Calculated properties

| Crystal | Space group | System | measured | Functional | Remark | Result |
|---|---|---|---|---|---|---|
| ordered Zr0.5Ti0.5Se2 | P2/m | free-standing 2D crystal, 1L | - | LDA | doubtful | density of states within about 0.2 eV of the Fermi level 0.182 states/eV per atom |
| LiAlF4 (lithium aluminum fluoride) | F-43m | - | - | r2SCAN | - | electronic permittivity 1.41; lowest optical vibration at Γ 15 cm⁻¹; highest vibration at Γ, with the longitudinal shift 847 cm⁻¹ |
| fcc Au | - | - | shear modulus = 28 GPa (fcc, polycrystal), Young's modulus = 77 GPa (293 K), C11 = 186 GPa (fcc), C12 = 163.8 GPa (fcc, single crystal, 298 K) | r2SCAN | - | density of states within about 0.2 eV of the Fermi level 0.271 states/eV per atom; mean Fermi velocity 14.23 10⁵ m/s; shear modulus (Hill average) 18.48 GPa; Young's modulus (Hill average) 53.32 GPa; elastic constant C11 170.7 GPa; elastic constant C12 148.8 GPa |
| (11-20)-oriented ordered Cd0.5Zn0.5Se surface | P3m1 | 8.4 Å thick film | - | LDA | - | surface electron affinity 4.12 eV |